intermetallic TaTiMn [#74] by GGA-PBEsol (remark: doubtful: it relaxed to a cell whose proportions differ from the given one's by over 8%) => volume of the unit cell (Z = 4) 174.5 Å³, volume per atom 14.54 Å³
SnSi7GeC7 [#160] by LDA => volume of the unit cell (hexagonal axes) 569.4 Å³, number of formula units Z 3
Ga6PAs4Sb [#156] by HISS => volume of the unit cell (12 atoms) 275.4 Å³, volume per atom 22.95 Å³
2H-WTe2 [P63/mmc] by rVV10 => volume of the unit cell 160.9 Å³, number of atoms in the cell 6, volume per atom 26.82 Å³
nickel indium tin sulfide Ni3InSnS2 [#166] by r²SCAN => volume of the unit cell (hexagonal axes, Z = 3) 336.6 Å³
zinc-blende GaP [F-43m] by SevenNet-0+D3(BJ) (machine-learned potential) => volume of the unit cell 161.1 Å³, number of formula units Z 4
gallium aluminum arsenide Ga2Al7As9 [#157] by r2SCAN+rVV10 => volume of the unit cell 408.2 Å³, number of formula units Z 1
Cd2SiGeP2As2 [#1] by GGA-PBEsol => volume of the unit cell 183.4 Å³, number of formula units Z 1
strontium iridium copper antimonide Sr2Ir4CuSb3 [#115] by GGA-PBEsol => volume of the unit cell 204.8 Å³, number of formula units Z 1
Ga2(NH2)F5 [C2] by r²SCAN => volume of the unit cell (Z = 2) 196.4 Å³
mercury titanium bromide Hg3Ti5Br10 [#11] by rev-vdW-DF2 => volume of the unit cell 882.0 Å³, number of formula units Z 2, volume per atom 24.50 Å³
barium zirconium titanium sulfide Ba2ZrTiS6 [#166] by r²SCAN => volume of the unit cell (hexagonal axes, 60 atoms) 1463 Å³
barium tungsten oxide BaWO4 [#82] by PBE0 => volume of the unit cell 193.2 Å³, number of formula units Z 2, volume per atom 16.10 Å³
half-Heusler HfPdSn by GGA-PBE => volume of the unit cell 256.9 Å³, number of formula units Z 4, volume per atom 21.41 Å³
Hf2NTe [Pmm2] by SevenNet-l3i5 (machine-learned potential) (remark: doubtful: it relaxed to a cell whose proportions differ from the given one's by over 8%) => volume of the unit cell 72.16 Å³, number of formula units Z 1, volume per atom 18.04 Å³
Sr2BiPoO6 [#14] by r²SCAN => volume of the unit cell 314.0 Å³, number of formula units Z 2, volume per atom 15.70 Å³